{"compound": "Mo3Ni", "space_group": "Pm-3m, no. 221", "method": "PBEsol", "unit-cell volume (4 atoms) [Å³]": 56.16}
{"compound": "Pb3Si2C3", "space_group": "Fmm2", "method": "r²SCAN", "volume of the unit cell [Å³]": 630.7, "number of formula units Z": 4, "volume per atom [Å³]": 19.71}
{"compound": "fcc Ir", "space_group": "Fm-3m", "method": "PW91", "unit cell volume [Å³]": 57.90, "number of atoms in the cell": 4}
{"compound": "MoCoPt2", "space_group": "Cmcm", "method": "HISS", "remark": "doubtful", "conventional cell volume (16 atoms) [Å³]": 231.5}
{"compound": "In4Ga3N3As4", "space_group": "R3m, no. 160", "method": "PBEsol", "volume of the conventional unit cell (hexagonal axes, Z = 3) [Å³]": 844.4, "volume per atom [Å³]": 20.11}
{"compound": "Y2Zn6Ge3", "space_group": "P-62m, no. 189", "method": "r²SCAN", "cell volume (Z = 1) [Å³]": 195.7}
{"compound": "Ta2AlC MAX phase", "method": "RPBE", "unit cell volume (Z = 2) [Å³]": 117.4}
{"compound": "LaOTe", "space_group": "P4/nmm, no. 129", "method": "LDA", "unit cell volume [Å³]": 131.3, "number of formula units Z": 2, "volume per atom [Å³]": 21.89}
{"compound": "Si2Mo2CN", "space_group": "Cmmm, no. 65", "method": "PBEsol", "unit cell volume (Z = 2) [Å³]": 138.5}
{"compound": "CoSbO2(PO4)", "space_group": "Fddd, no. 70", "method": "r²SCAN+U+rVV10", "cell volume [Å³]": 1643, "number of formula units Z": 16}
{"compound": "Cd2Zn3SeSTe3", "space_group": "Cm, no. 8", "method": "PBEsol", "cell volume V [Å³]": 546.2, "number of atoms in the cell": 20, "volume per atom [Å³]": 27.31}
{"compound": "Sr2PbO4-type cadmium stannate", "method": "PBE", "cell volume V [Å³]": 185.0, "number of formula units Z": 2}
{"compound": "ScCoC2", "space_group": "Amm2, no. 38", "method": "HSE06", "unit cell volume (Z = 2) [Å³]": 82.28, "volume per atom [Å³]": 10.28}
{"compound": "wurtzite zinc telluride", "space_group": "P6_3mc, no. 186", "method": "LDA", "unit cell volume (Z = 2) [Å³]": 109.4}
{"compound": "B2 AlCo", "space_group": "Pm-3m", "method": "r²SCAN+SOC", "cell volume V [Å³]": 22.51, "number of formula units Z": 1, "volume per atom [Å³]": 11.25}
{"compound": "LaGaSi5N8", "space_group": "Cm, no. 8", "method": "HSE06", "cell volume [Å³]": 367.2, "number of formula units Z": 2, "volume per atom [Å³]": 12.24}
{"compound": "Cu2InGaSe4", "space_group": "I-4, no. 82", "method": "HSEsol", "volume of the conventional unit cell (16 atoms) [Å³]": 362.6}
{"compound": "molybdenum", "space_group": "Im-3m, no. 229", "method": "PBEsol", "conventional cell volume [Å³]": 30.68, "number of atoms in the cell": 2}
{"compound": "Y3Ir2Au", "space_group": "P4/mmm, no. 123", "method": "TM", "volume of the unit cell [Å³]": 123.8, "number of formula units Z": 1, "volume per atom [Å³]": 20.64}
{"compound": "SmRu3", "space_group": "Pm-3m", "method": "PBE", "unit cell volume (4 atoms) [Å³]": 68.08, "volume per atom [Å³]": 17.02}
{"compound": "Zn3CdO4", "space_group": "Pm-3m, no. 221", "method": "PBE", "conventional cell volume [Å³]": 89.27, "number of formula units Z": 1}
{"compound": "TiPdAgAl", "space_group": "F-43m", "method": "PBEsol", "volume of the conventional unit cell (16 atoms) [Å³]": 244.7}
{"compound": "ZrAlN2", "space_group": "I4_1/amd, no. 141", "method": "PET-OMat-S (machine-learned potential)", "unit-cell volume (16 atoms) [Å³]": 169.7}
{"compound": "gadolinium oxybromide", "space_group": "P4/nmm, no. 129", "method": "PBEsol", "unit cell volume [Å³]": 122.4, "number of formula units Z": 2}